Q: What does r2SCAN+rVV10 give for ordered Mg0.5Zn0.5Se (I-42d, no. 122)?
A: The m* of holes parallel to the (001) plane is 0.95 mₑ and the hole effective mass along the c axis is 0.91 mₑ.

Task: estimate the HLE16 result for Al2TeO6 (P-31m) (-1.5% biaxial strain in the (11-20) plane).
Answer: hole effective mass (harmonic mean over directions) 1.093 mₑ

Task: estimate the r2SCAN + SOC result for holes in Hg5Te4S (R3m) (remark: The undoped crystal's own electrons and holes change the coefficient by 10 μV/K or more up to 10¹⁹ per cm³ at 300 K, up to 10²⁰ at 600 K and up to 10²⁰ at 900 K, and the second set's often at heavier doping and lower temperature too. Those values, of which some even have their sign reversed, hang on the gap, and on giving electrons and holes the same relaxation time. r2SCAN usually makes a gap too narrow).
Answer: Seebeck coefficient α for a doping density of 1e+19/cm³ at 900 K 15 μV K⁻¹, Seebeck coefficient α for a doping density of 1e+20/cm³ at 900 K 117 μV K⁻¹ and Seebeck coefficient α for a doping density of 1e+21/cm³ at 900 K 78 μV K⁻¹

Task: estimate the r2SCAN+rVV10 result for amorphous Zr90La10 oxide (remark: a learned potential made the glass).
Answer: isochoric specific heat capacity from harmonic phonons at 100 K 0.175 J/(g K), isochoric specific heat capacity from harmonic phonons at 150 K 0.274 J/(g K), isochoric specific heat capacity from harmonic phonons at 200 K 0.350 J/(g K), isochoric specific heat capacity from harmonic phonons at 250 K 0.405 J/(g K), isochoric specific heat capacity from harmonic phonons at room temperature 0.445 J/(g K) and isochoric specific heat capacity from harmonic phonons at 400 K 0.494 J/(g K)

Q: What does GGA-PBEsol give for TaRh (P4/mmm)?
A: The directionally averaged resistivity–mean free path product is 6.157 10⁻¹⁶ Ω m², the in-plane ρλ product is 6.216 10⁻¹⁶ Ω m², the ρλ figure of merit for c-axis transport is 6.043 10⁻¹⁶ Ω m², the Poisson's ratio (Voigt–Reuss–Hill average) is 0.338, the polycrystalline P-wave velocity is 5.030 km/s and the speed of sound (shear waves, polycrystal) is 2.491 km/s.

Task: estimate the rVV10 result for NbSnS2Se2 (P-3m1).
Answer: crystallographic density Dx 5.196 g cm⁻³, mean NN distance 2.631 Å, unit cell dimension a 3.649 Å, lattice parameter c 12.02 Å and average nearest-neighbor distance at the 6-coordinate Nb site 2.661 Å

Task: estimate the r²SCAN result for Ir2 O6 Pd1 (P321, no. 150).
Answer: hull distance 65 meV/atom, cohesive energy (E_coh) 4.66 eV atom⁻¹, crystallographic density Dx 10.34 g cm⁻³ and energy of formation including the spin-orbit interaction -0.753 eV atom⁻¹

Task: estimate the r2SCAN+rVV10 result for the HfSiS/monolayer BiOBr contact.
Answer: unrelaxed separation energy per unit area 0.230 J m⁻², interlayer distance 3.35 Å, WF of the contact 4.74 eV and VL shift on addition of the two-dimensional layer 0.0228 eV

Q: What does a photodiode's simulation (drift-diffusion, with HSE06's gap and AMSET on r2SCAN's bands) give for Hf1 N6 Sr7 (Pbcn, no. 60)?
A: The photodiode 3 dB bandwidth is 3.08 GHz, the efficiency-bandwidth product is 3.08 GHz, the saturation photocurrent density is 286.1 A/cm² and the quantum efficiency under 355 nm illumination is 100 %.

Task: estimate the PBEsol+DMFT result for Cu2 Fe1 (Fmmm, no. 69) (-0.75% (001) biaxial strain) (remark: not the ground state).
Answer: calculated bandgap energy 0.00 eV

Task: estimate the r2SCANh result for silicon.
Answer: calculated bandgap energy 1.19 eV
In experiments on it, the band gap is 1.12 eV (cubic, 298 K).

Q: What does r²SCAN give for Al1 Co1 Ga2 Ir2 Zr3 (Amm2, no. 38)?
A: The magnetisation μ0M is 0.058 T and the P(EF) is 4 %.

Task: estimate the r²SCAN result for C6 Hf1 Ti5 (C2/m, no. 12).
Answer: maximum ρλ over the transport axes 25.8 ×10⁻¹⁶ Ω m²

Task: estimate the HSE06 + SOC result for electrons in the conduction band of Al4 O7 Zn1 (C2/c, no. 15).
Answer: Seebeck coefficient α for a doping density of 1e+18/cm³ at room temperature -380 μV K⁻¹, Seebeck coefficient α for a doping density of 1e+19/cm³ at room temperature -191 μV K⁻¹ and Seebeck coefficient α for a doping density of 1e+20/cm³ at room temperature -57 μV K⁻¹

Q: What does r²SCAN give for F9 Mg1 Sn2 (P-1, no. 2)?
A: The bulk modulus K is 21 GPa.

Q: What does r²SCAN give for Ba2PdCmO6 (Fm-3m, no. 225)?
A: The Cm-site μ_spin magnitude (incl. SO coupling) is 5.29 μB and the total spin magnetic moment with spin-orbit coupling is 5.81 μB per formula unit.